Crystal	Symmetry	Functional	Magnetic moment [Bohr magnetons per atom]
rubidium lanthanum tantalum oxide (Rb₃La₂Ta₃O₁₂)	R3m	DFT (r2SCAN)	0.0
lithium silver fluoride (LiAgF₅)	P4/n	DFT (r2SCAN)	0.0
RbPaS3	I4/mcm	r2SCAN+rVV10	0.0
potassium copper oxide (KCu₃O₄)	P4/mmm	r2SCAN+rVV10	0.0